{"formula": "Cu3GeO4", "sg": "Pmn21, #31", "xc": "r2SCAN", "bulk over shear modulus": 3.79, "longitudinal sound speed [km/s]": 4.74, "transverse sound speed [km/s]": 2.09, "mean sound speed [km/s]": 2.36, "Debye temperature [K]": 311, "minimum lattice thermal conductivity [W/(m K)]": 0.97}
{"formula": "Pt2Al3", "sg": "P-3m1, #164", "xc": "r2SCAN", "mean phonon frequency (Pt) [cm-1]": 115, "mean phonon frequency (Al) [cm-1]": 277}
{"formula": "K2RuOsP2", "sg": "P-4m2, #115", "xc": "HSE06", "calculated band gap with spin-orbit coupling [eV]": 0.00}
{"formula": "SrYBO4", "sg": "P21/m, #11", "xc": "r2SCAN", "energy above hull [meV/atom]": 62, "cohesive energy [eV/atom]": 6.64, "density [g/cm³]": 4.96}
{"formula": "monoclinic HfO2", "sg": "P21/c", "case": "In on Hf's site next to Sr on Hf's site", "xc": "HSE06", "binding energy (positive if they attract) (Fermi level at mid-gap) [eV]": -0.31, "binding energy (positive if they attract) (Fermi level at the conduction band's bottom) [eV]": -0.31}
{"formula": "CsAlP2Se7", "sg": "C2, #5", "xc": "HSE06", "calculated least direct gap [eV]": 2.43, "calculated band gap with spin-orbit coupling [eV]": 2.41}
{"formula": "Ba3Sr3As4P2", "sg": "P-62m, #189", "case": "electrons as charge carriers", "xc": "HSE06 with spin–orbit coupling", "highest power factor over relaxation time (with a coefficient of at least 100 microvolt per K, 900 K) [×10¹⁰ W/(m K² s)]": 36}
{"formula": "CuAu-ordered GaSb0.5As0.5", "sg": "P-4m2, #115", "case": "As vacancy, growth conditions giving the lowest defect formation energy", "xc": "r2SCAN+rVV10 with HSE06 band edges", "formation energy with Fermi level at valence band top (charge +3) [eV]": 2.98, "formation energy with Fermi level at valence band top (charge +2) [eV]": 2.85, "formation energy with Fermi level at valence band top (charge +1) [eV]": 2.29, "formation energy with Fermi level at valence band top (charge 0) [eV]": 2.67, "formation energy with Fermi level at valence band top (charge -2) [eV]": 3.06, "formation energy with Fermi level at valence band top (charge -3) [eV]": 3.65}
{"formula": "Pt4Ni5", "sg": "C2/m, #12", "case": "FM spin arrangement", "xc": "PBEsol", "calculated band gap [eV]": 0.00}
{"formula": "TlIn30TcO32", "sg": "P4mm", "xc": "r2SCAN", "volume [Å³/atom]": 18.3}
{"formula": "ScZnGaO4", "sg": "R3m, #160", "case": "-1.2% biaxial strain parallel to (0001)", "xc": "PBEsol", "energy relative to the unstrained cell [meV/atom]": 3.326, "mean in-plane stress, positive in tension [GPa]": -3.777}
{"formula": "Sr5Ge2N6", "sg": "C2/c, #15", "case": "Li at the Sr position, Wyckoff position 8f (0.16, 0.41, 0.72), chemical potentials set by the host's decomposition products", "xc": "r2SCAN with HSE06 band edges", "remark": "further charges may be stable", "formation energy with Fermi level at valence band top (charge +1) [eV]": 2.48, "formation energy with Fermi level at valence band top (charge 0) [eV]": 2.30, "formation energy with Fermi level at valence band top (charge -1) [eV]": 2.80}
{"formula": "Mn3TeS8", "sg": "R-3m", "xc": "r2SCAN+rVV10", "states at Fermi level with spin-orbit coupling [per eV per atom]": 0.23}
{"formula": "La6Ag2N", "sg": "P21/c, #14", "xc": "r2SCAN", "electrons outside the atoms per formula unit": 0.20}
{"formula": "Y2IrGa8", "sg": "P4/mmm, #123", "xc": "r2SCAN", "bulk modulus [GPa]": 88}
{"formula": "NaYBe13Se15", "sg": "P-6c2", "xc": "HSE06", "calculated band gap [eV]": 1.33}
{"formula": "ordered Ge0.5Si0.5", "sg": "R-3m, #166", "case": "(10-11) surface", "xc": "r2SCAN", "surface energy [J/m2]": 1.31}
{"formula": "Na2InNpCl6", "sg": "R3, #146", "xc": "r2SCAN+rVV10", "energy above hull [meV/atom]": 69, "cohesive energy [eV/atom]": 3.77, "density [g/cm³]": 3.59, "formation energy with spin-orbit coupling [eV/atom]": -1.980}
{"formula": "Ca6AuZn", "sg": "I4/mmm, #139", "xc": "r2SCAN", "electrons per atom (filled shells, Au 5d)": 9.8, "band centre from the Fermi level (filled shells, Au 5d) [eV]": -4.59, "electrons per atom (filled shells, Zn 3d)": 10, "band centre from the Fermi level (filled shells, Zn 3d) [eV]": -7.26}
{"formula": "Ag2ZnSnTe2S2", "sg": "Fmm2", "case": "(010) surface, ending in ZnSnS2 over Te and, on the other side, ending in Te over 2 Ag", "xc": "r2SCAN+rVV10", "mean surface energy [J/m²]": 0.39, "mean tensile surface stress averaged over directions [N/m]": 1.2}
{"formula": "R-3c Ti2O3(0001) on F-43m ZnTe(111)B", "xc": "r2SCAN+rVV10", "remark": "this method failed a lab check: work of separation", "work of separation [J/m²]": 1.34}
{"formula": "TaMo3CN3", "sg": "P3m1, #156", "case": "neutral C on the N site (site 2 of 3), vs. pure elements, 32 atoms/cell", "xc": "MACE-MPA-0 (machine-learned potential)", "formation energy [eV]": 0.08}
{"formula": "ordered CaBr0.5Cl1.5", "sg": "C2/m, #12", "xc": "r2SCAN+rVV10", "nearest neighbours (Ca–Cl) [Å]": 2.73, "nearest neighbours (Ca–Br) [Å]": 2.88}
{"formula": "BaSO4", "sg": "Pnma", "case": "(001) surface, 10.7 Å film", "xc": "HSE06", "calculated band gap [eV]": 6.79}